DFT results

compound, system, functional, remark, result
Ta₂Ni(101) (I4/mcm)/Sb₂S₃(101) (Pnma) stack, -, r2SCAN+rVV10 with HSE06 band edges, this method failed a lab check: a barrier's change between two metals on one substrate, electron barrier 0.72 eV; hole barrier 1.06 eV
"Ag(111) (Fm3̄m)/FeSi₂(110) (Cmce) stack, coincidence cell 2", -, r2SCAN+rVV10 with HSE06 band edges, this method failed a lab check: a barrier's change between two metals on one substrate, electron barrier 1.13 eV; hole barrier 0.491 eV
interface between Ti₅Ge₃ and InAlAs₂(110), -, r2SCAN with HSE06 band edges, this method failed a lab check: a barrier's change between two contacts on one III–V crystal; this method failed a lab check: a barrier's change between two nitrides or other such compounds on Si or Ge, electron barrier 0.31 eV; hole barrier 1.05 eV
interface between Gd₃Si₅ and InGaP₂(001), -, r2SCAN with HSE06 band edges, this method failed a lab check: a barrier's change between two contacts on one III–V crystal; this method failed a lab check: a barrier's change between two nitrides or other such compounds on Si or Ge; 4f levels left out, electron barrier 0.680 eV; hole barrier 1.05 eV
N substituting for Ge or Si at the C49-TiSi₂(010)/Si₀.₅Ge₀.₅(001) interface, 2D concentration of 1.62×10¹⁴ atoms per cm², r²SCAN, another sort of site lies lower; an idealized interface; this method failed its lab check, electron barrier 0.37 eV; hole barrier 0.22 eV
TiGe2 on CdTe(001), -, r2SCAN with HSE06 band edges, this method failed a lab check: a barrier's change between two contacts on one III–V crystal; this method failed a lab check: a barrier's change between two nitrides or other such compounds on Si or Ge, electron barrier 0.32 eV; hole barrier 0.92 eV
4H-SiC with an a-Hf₀.₈Al₀.₂O₁.₆₃N₀.₁₈ overlayer, -, r2SCAN with hybrid band edges, a learned potential made the glass; this method failed a lab check: barrier for electrons, electron barrier 0.699 eV
Pt(110) (Fm3̄m)/In₂Ge₂O₇(110) (C2/m) stack, -, r2SCAN+rVV10 with HSE06 band edges, this method failed a lab check: a barrier's change between two metals on one substrate, electron barrier 0.590 eV; hole barrier 3.29 eV
PrH₂(111) (Fm3̄m)/GaSe(0001) (P6̄m2) stack, -, r2SCAN+rVV10 with HSE06 band edges, this method failed a lab check: a barrier's change between two metals on one substrate; 4f levels left out, electron barrier 0.12 eV; hole barrier 1.66 eV
interface between Rh₂Si and AlGaAs₂(001), -, r2SCAN with HSE06 band edges, this method failed a lab check: a barrier's change between two contacts on one III–V crystal; this method failed a lab check: a barrier's change between two nitrides or other such compounds on Si or Ge, electron barrier 0.75 eV; hole barrier 0.99 eV
O interstitial at the NiSi₂/Si interface with NiSi₂(110) ∥ Si(110), 2D concentration of 1.59×10¹⁴ atoms per cm², r²SCAN, an idealized interface; this method failed its lab check, electron barrier 0.29 eV; hole barrier 0.49 eV
Pt₂Si(100) (I4/mmm)/BiScO₃(010) (Cc) stack, -, r2SCAN+rVV10 with HSE06 band edges, this method failed a lab check: a barrier's change between two metals on one substrate, electron barrier 1.16 eV; hole barrier 2.42 eV
PtSe₂(0001) (P3̄m1)/Ag₂GeS₃(010) (Cmc2₁) stack, -, r2SCAN+rVV10 with HSE06 band edges, this method failed a lab check: a barrier's change between two metals on one substrate, electron barrier 0.93 eV; hole barrier 0.69 eV
YZn(110) (Pm3̄m)/AlGaN₂(100) (Pmc2₁) [wurtzite (11-20)] stack, -, r2SCAN+rVV10 with HSE06 band edges, this method failed a lab check: a barrier's change between two metals on one substrate, electron barrier 1.92 eV; hole barrier 2.47 eV
amorphous Dy1O1.09N0.27 on GaN, -, r2SCAN with hybrid band edges, a learned potential made the glass; this method failed a lab check: barrier for electrons; 4f levels left out, electron barrier 1.011 eV
interface between CuZn(110) and PbF₂(111) (fluorite structure), -, r2SCAN+rVV10 with HSE06 band edges, -, electron barrier 2.19 eV